Calculated properties

Formula	Space group	Functional	Remark	Result
tetragonal TaWCo6	P4/mmm, No. 123	LAK	doubtful; another spin order may be lower	total magnetic moment 2.70 μB per formula unit
Ba2CaCu3O6	P4/mmm	r²SCAN	-	net magnetic moment 0.00 μB/formula unit